- intermetallic MoPd12Sn3 (#123): r²SCAN unit cell volume 252.0 Å³, number of atoms in the cell 16, volume per atom 15.75 Å³
- zirconium indium nitride (Zr3InN) (#221): PBEsol unit cell volume (5 atoms) 88.74 Å³